Calculated properties

[r²SCAN] Y5GeS5 in C2/m: average Bader charge of Y = 1.88 e, average Bader charge of Ge = -2.09 e, average Bader charge of S = -1.46 e
[r2SCAN+U] CeY2PuO8 in Pmmm: average Bader charge of Ce = 2.42 e, average Bader charge of Y = 2.27 e, average Bader charge of Pu = 2.70 e, average Bader charge of O = -1.21 e
[r²SCAN] FNSr2 in Fd-3m, no. 227: average Bader charge of Sr = 1.45 e, average Bader charge of N = -1.99 e, average Bader charge of F = -0.91 e
[r²SCAN] Ca3P14 in P2_1/c, no. 14: average Bader charge of Ca = 1.52 e, average Bader charge of P = -0.33 e
[r2SCAN+U+rVV10] Cr(SO4)2Cl in C2/m: average Bader charge of Cr = 2.11 e, average Bader charge of S = 4.09 e, average Bader charge of Cl = 0.14 e, average Bader charge of O = -1.30 e
[r²SCAN] La2Si2Sr in P4/mbm, no. 127: average Bader charge of Sr = 1.15 e, average Bader charge of La = 1.15 e, average Bader charge of Si = -1.60 e
[r²SCAN] La3Ni2 in R-3c, no. 167: average Bader charge of La = 0.93 e, average Bader charge of Ni = -1.33 e
[r²SCAN] Cu2Ga9Sr3 in Immm, no. 71: average Bader charge of Sr = 1.31 e, average Bader charge of Cu = -0.27 e, average Bader charge of Ga = -0.37 e